Computed values

| compound | space group | functional | result |
|---|---|---|---|
| C6H8Cl2N4 | C2/c | r²SCAN+rVV10 shifted to the HSE06 gap | refractive index at 589 nm approximately along c* 1.55; principal refractive index at 589 nm (4° from a) 1.82; real part of the refractive index for E ∥ b at 589 nm 1.93 |
| delafossite AgInO2 | R-3m | r²SCAN | ∂P_a/∂T at constant strain at 300 K 2.3 MPa/K; b-axis thermal pressure coefficient at 300 K 2.3 MPa/K; compressive thermal stress along c per unit temperature rise in a fixed cell at 300 K 2.3 MPa/K |